Q: What does DFT-r2SCAN give for Ba2IrO4 (space group I4/mmm)?
A: The elongation of the equilibrium crystal habit is 1 and the surface area fraction of the dominant form on the equilibrium crystal shape is 45 %.

Q: What does r2SCAN+rVV10 give for Ag2CdSnSe4 (space group Pm)?
A: The elongation of the equilibrium crystal habit is 1.05, the flatness of the crystal's equilibrium form is 1.25, the surface area fraction of the dominant form on the equilibrium crystal shape is 19 %, the mean specific surface energy of the Wulff polyhedron is 0.389 J/m2, the formation energy at a particle size of 5 nm is -0.245 eV/atom and the ECS sphericity is 0.94.